Simulation summary

NiPt$_{2}$Fe (P4/mmm, tetragonal), biaxially strained by +1% in the (001) plane, cell otherwise fixed
functional: GGA-PBEsol
remark: without LO-TO splitting
highest Γ-point phonon frequency: 225 1/cm